Simulation summary

We ran r²SCAN on rhombohedral HfZrTi2Mn8 (R3m) and found that its theoretical density is 7.34 g cm⁻³, its E_coh is 4.06 eV/atom and its N(EF) is 0.65 per eV per atom.

When monoclinic Y3FeNi (C2/m) is calculated with LDA, the theoretical density is 6.08 g cm⁻³, the ΔE vs. competing phases is 55 meV/atom and the N(EF) is 1.12 per eV per atom.

We ran optB86b-vdW on ikunolite (Bi4S3) (R-3m) and found that its theoretical density is 7.83 g cm⁻³ and its N(EF) is 0.16 per eV per atom. As measured, it has a density of 7.97 g/cm³ (ikunolite).

When rhombohedral NaSr2Hf4Zn12 (R3m) is calculated with r2SCAN+rVV10, the theoretical density is 7.27 g cm⁻³, the ΔE vs. competing phases is 33 meV/atom, the E_coh is 2.98 eV/atom and the N(EF) is 0.36 per eV per atom.